Computed values

formula, space group, case, theory, phonon frequency below which 50% of the heat is carried [1/cm], phonon frequency below which 90% of the heat is carried [1/cm]
MgSc2SnO6, R3, at 300 K, r²SCAN, 74, 199
CuAlO(AsO4), P21/c, at 600 K, r²SCAN, 54, 200
CuIn5Te8, P-42m, at 300 K, r2SCAN+rVV10, 26, 53
Sr3BiN, "P6_3/mmc, #194", at 600 K, r2SCAN+rVV10, 52, 188
BaBe(PO4)F, "Cc, #9", at 600 K, r²SCAN, 67, 550
MoOF3, "Cm, #8", at 300 K, r2SCAN+U+rVV10, 82, 211
Y3MnGaS7, "P6_3, #173", at 600 K, r²SCAN, 42, 101
Rb2GeF6, P-3m1, at 300 K, r²SCAN, 54, 339
Mn3CrO8, P63mc, at 300 K, r2SCAN+U, 88, 176
Ba3NbP3O, "Pnma, #62", at 300 K, r2SCAN+rVV10, 32, 76
HfVO4, "P2/c, #13", at 300 K, r2SCAN+U, 71, 294
Cd2Sn2Sb3As, C2, at 600 K, r2SCAN+rVV10, 23, 76
ordered Rb0.5Li0.5CeS2, "Cmcm, #63", at 300 K, r2SCAN+rVV10, 40, 105
sodalite-type Cd4Al6O12Te, -, at 300 K, r²SCAN, 35, 220
clinoenstatite (MgSiO3), -, at 600 K, r²SCAN, 94, 350
NaLaCoWO6, P21, at 600 K, r2SCAN+U, 53, 290
KF, Fm-3m, at 300 K, r²SCAN, 91, 153
MgCuAs, "P4/nmm, #129", at 300 K, r²SCAN, 43, 185
SnW2O8, P2/c, at 600 K, r²SCAN, 49, 171
ZnMnCr2F8, "C2/m, #12", at 300 K, r2SCAN+U, 71, 212
PdP2O7, "P2_1/c, #14", at 600 K, r²SCAN, 57, 173
ordered Sn0.5Ge0.5Te, "R3m, #160", at 300 K, r2SCAN+rVV10, 40, 68
Na3BiMg2O6, C2/m, at 300 K, r²SCAN, 80, 245
CrSb2S6, "C2/m, #12", at 300 K, r2SCAN+rVV10, 47, 119